Calculated properties

HSE06 gives La2BiTh2O3NTe (Pm) a cell volume V of 439.2 Å³ and a number of formula units Z of 2.

r2SCAN gives Rh<sub>2</sub>PbGe (Pmmn, orthorhombic) a cell volume V (8 atoms) of 143.4 Å³ and a volume per atom of 17.92 Å³.

PBEsol predicts that BaAlGeH (P3m1, trigonal) has a cell volume V of 82.58 Å³ and a number of atoms in the cell of 4.

optB88-vdW predicts that CuSnO<sub>2</sub> (C2/m, monoclinic) (remark: doubtful: the run may have ended in a false, metastable or unconverged electronic or spin state) has a cell volume V (Z = 4) of 282.8 Å³ and a volume per atom of 17.68 Å³.

PET-OMAD-S (machine-learned potential) gives Cd<sub>5</sub>HgS<sub>3</sub>Se<sub>3</sub> (Cm, monoclinic) a cell volume V (Z = 2) of 635.6 Å³.

PBE predicts that delafossite CuAlO<sub>2</sub> (R-3m, rhombohedral) has a cell volume V (hexagonal axes, 12 atoms) of 123.1 Å³ and a volume per atom of 10.26 Å³.

MACE-MPA-0 (machine-learned potential) gives IrCoSi2 (Pmn21) (remark: doubtful: it relaxed to a cell whose proportions differ from the given one's by over 8%) a cell volume V (Z = 2) of 105.9 Å³.

rev-vdW-DF2 gives WMoReS<sub>6</sub> (Cm, monoclinic) a cell volume V (18 atoms) of 319.2 Å³ and a volume per atom of 17.73 Å³.

LDA gives BeHg<sub>2</sub>Te<sub>3</sub> (Cmc2<sub>1</sub>, orthorhombic) a cell volume V of 684.5 Å³, a number of atoms in the cell of 24 and a volume per atom of 28.52 Å³.

EAM (force field) predicts that FePt<sub>2</sub> (I4/mmm, tetragonal) has a cell volume V of 80.92 Å³ and a number of formula units Z of 2.

PET-MAD-S 1.6 (machine-learned potential) gives NaAgCd<sub>2</sub>In<sub>2</sub>S<sub>6</sub> (Pm, monoclinic) a cell volume V (Z = 1) of 306.9 Å³ and a volume per atom of 25.57 Å³.

BEEF-vdW predicts that Zr<sub>2</sub>Ag (I4/mmm, tetragonal) has a cell volume V of 130.5 Å³ and a number of formula units Z of 2.

r2SCAN predicts that ScHfPt<sub>6</sub> (P6<sub>3</sub>/mmc, hexagonal) has a cell volume V (16 atoms) of 255.4 Å³.

PBE+U predicts that ZrHfO4 (I-4m2) has a cell volume V of 173.7 Å³ and a number of formula units Z of 2.

vdW-DF-cx gives Na<sub>2</sub>O<sub>2</sub> (P-62m, hexagonal) a cell volume V of 151.7 Å³ and a number of formula units Z of 3.

PBEsol predicts that CuAl2-type Zr<sub>2</sub>Ni has a cell volume V (12 atoms) of 212.2 Å³.